DFT results

crystal, space group, case, functional, remark, solution energy referenced to the solute chemical potential at saturation [eV], volume change ΔV [Å³ per solute atom]
hexagonal Sc3CoGa5, "P-62m, #189", Si in dilute solid solution, DFT-r2SCAN, it replaces Ga, -0.02, -2.3
Sr2RhO4, I4/mmm, dilute La solute, DFT-r2SCAN, it replaces Sr, 0.01, 2.1